MgHfRhIn (P4mm) by r²SCAN => total spin moment (SOC included) 0.16 μB per formula unit